Computed values

r²SCAN+rVV10 gives a LiI(110) (Fm3̄m)/Si₂CN₄(100) (Aea2) stack a work of separation of 0.491 J/m², a shortest distance across of 1.98 Å and an interface dipole of -0.213 eV.
DFT-r2SCAN predicts that NiCu₂Y₆Mg₃ (Cmmm) (-1% biaxial strain in the (010) plane) has a theoretical band gap of 0.00 eV.
r²SCAN+rVV10 gives a ZnPdF₆(0001) (R3̄)/RuP₂(010) (Pnnm) stack a work of separation of 3.09 J/m², a shortest distance across of 1.55 Å and an interface dipole of 3.01 eV.
r²SCAN+rVV10 predicts that amorphous Ge39Ga30Se31 (remark: a learned potential made the glass) has a density of 5.056 g/cm³, a Young's modulus of 64.233 GPa, a mean coordination of 3.660, a mean bond length of 2.476 Å and a formation energy of -0.203 eV/atom.